Simulation summary

Q: What does DFT (r2SCAN) give for V3Fe5Zn2 (R-3m)?
A: The magnetization M is 0.8 Bohr magnetons per atom.

Task: estimate the DFT (r2SCAN) result for Cu4MnSe4 (P-43m).
Answer: magnetization M 0.0 Bohr magnetons per atom

Task: estimate the r²SCAN+U+rVV10 result for Cs2LiNiBr6 (P-3m1).
Answer: magnetization M 0.1 Bohr magnetons per atom

Task: estimate the DFT (r2SCAN) result for CoPt (Cm).
Answer: magnetization M 1.2 Bohr magnetons per atom
Measurements on CoPt (tetragonal, P4/mmm) find a saturation moment per atom of 1.18 μB.

Q: What does hybrid DFT (HSE06) give for a (110)-oriented surface of RuCo4Ni3 (Pmm2) (film 8.1 angstroms in thickness)?
A: The magnetization M is 1.5 Bohr magnetons per atom.

Task: estimate the rev-vdW-DF2 result for PtSe (R-3m).
Answer: magnetization M 0.0 Bohr magnetons per atom

Q: What does hybrid DFT (HSE06) give for Ag2MnTeO6 (R3)?
A: The magnetization M is 0.3 Bohr magnetons per atom.

Q: What does DFT (r2SCAN) give for Ca2AgHgF8 (P-1)?
A: The magnetization M is 0.0 Bohr magnetons per atom.